First-principles data

Na2TiCl6 in Fm-3m
functional: DFT-PBE
cell volume V (Z = 4): 916.0 Å³
volume per atom: 25.44 Å³

calcium cadmium selenide (Ca2CdSe3) in Cc
functional: r2SCAN+rVV10
volume of the unit cell (24 atoms): 781.9 Å³

CaCu3Co2Ge2O12 in Pn-3
functional: DFT-r2SCAN
cell volume V (40 atoms): 366.0 Å³

actinium zinc vanadium nitride (AcZn2VN4) in I-42m
functional: DFT-PBEsol
cell volume V: 207.3 Å³
number of atoms in the cell: 16